Ag3Pd2Sn (#5), under 2.5 GPa | DFT (r2SCAN) | longest Pd bond length in the first coordination shell 2.931 Å | ΔV/V -1.943 %
LuPdAl (Pnma), -3% uniaxial strain along [001] | DFT (r2SCAN) | longest Pd bond length in the first coordination shell 3.060 Å | mean transverse normal strain 1.172 %